Calculated properties

- VAsBr (No. 65): r2SCAN meta-GGA total spin moment per formula unit 0.28 μB
- chlorosodalite (Na4Al3Si3O12Cl): r2SCAN meta-GGA magnetic moment 0.00 μB/formula unit
- AlTi33N36 (P4mm): r2SCAN meta-GGA net magnetic moment per formula unit 0.00 μB
- La3Co4Si4 (I-43m): r2SCAN meta-GGA magnetic moment 0.00 μB/formula unit
- LiNbWO6 (No. 113): HSE06 hybrid DFT net magnetic moment 0.00 μB per formula unit
- Sc2PdTe (No. 225): DFT (PBE) total magnetic moment 1.5 μB/formula unit
- Rb3WF8 (No. 36): r2SCAN+U total magnetic moment per formula unit 1.00 μB
- RbLiIrCl6 (No. 149): DFT (PBEsol) magnetic moment 1.00 μB/formula unit
- LiNb5C4O2 (No. 164): r2SCAN meta-GGA total spin moment 0.00 μB/formula unit
- Ti4Re3Pt (No. 229): DFT (PBE) net moment 0.00 μB per formula unit
- manganese metasilicate (No. 9): r2SCAN meta-GGA total spin moment 0.00 μB/formula unit
- double perovskite La2NiOsO6: r2SCAN meta-GGA net moment 0.00 μB/formula unit
- Hg2Mo2O7 (No. 2): r2SCAN meta-GGA net magnetic moment per formula unit 0.00 μB
- Mn2Fe3 (No. 12): LDA (VWN) (remark: another spin order may be lower) magnetic moment per formula unit 7.92 μB
- Cs2KSnF8 (No. 10): r2SCAN meta-GGA magnetic moment per formula unit 1.00 μB
- CsScP2Se6 (No. 19): r2SCAN+rVV10 total magnetic moment 0.00 μB per formula unit
- V3Sn (No. 223): r2SCAN meta-GGA magnetic moment 0.00 μB per formula unit
- Fe3InC (No. 221): DFT (PBE) (remark: another spin order may be lower) total magnetic moment 4.06 μB per formula unit
- BaB2VO6 (No. 148): r2SCAN meta-GGA magnetic moment per formula unit 0.99 μB
- Ti6WSi (No. 200): r2SCAN meta-GGA net moment 4.54 μB per formula unit
- TiCo2P2 (No. 139): DFT (PBEsol) (remark: another spin order may be lower) net moment 0.82 μB per formula unit
- Cs5Nb14O20 (I4/mmm): DFT (PBEsol) magnetic moment 0.00 μB per formula unit
- KSr2Nb3O10 (No. 63): r2SCAN meta-GGA net moment 0.00 μB per formula unit
- Fe2Pd3Cu (No. 123): HSE06 hybrid DFT magnetic moment 7.53 μB per formula unit
- Ge5Te6 (No. 12): r2SCAN+rVV10 net moment per formula unit 0.00 μB
- MnAlTe (No. 216): HSE06 hybrid DFT (remark: not the ground state) total magnetic moment 4.32 μB/formula unit
- CsFe2Sb2 (No. 139): TM (remark: doubtful: the cells may differ in a second way, such as a distortion that only some of them made, so their differences needn't come from the stated change; another spin order may be lower) net magnetic moment per formula unit 3.86 μB
- Li2PdF5 (I4/m): r2SCAN meta-GGA total spin moment 0.00 μB/formula unit
- NiCoScF7 (C2/m): r2SCAN+U total spin moment 0.00 μB per formula unit
- Cr3Ni (No. 65): r2SCAN meta-GGA total magnetic moment 0.00 μB/formula unit
- PuAl3 (Pm-3m): r2SCAN meta-GGA magnetic moment per formula unit 0.00 μB
- CrZr6I12 (No. 148): r2SCAN meta-GGA net magnetic moment 0.00 μB per formula unit